{"formula": "ordered In₀.₁₂₅Ga₀.₈₇₅N", "sg": "Cm", "xc": "AFQMC on the volume (with the RPA's size correction)", "auxiliary-field QMC bulk modulus B [GPa]": 181.3, "AFQMC atomic volume [A^3/atom]": 11.89, "ΔV/V (AFQMC − DFT) [%]": 0.3}
{"formula": "CsAg₂Cl₃", "sg": "Immm", "xc": "AFQMC on the volume (with the RPA's size correction)", "auxiliary-field QMC bulk modulus B [GPa]": 29.6, "AFQMC atomic volume [A^3/atom]": 27.66, "ΔV/V (AFQMC − DFT) [%]": 0.6}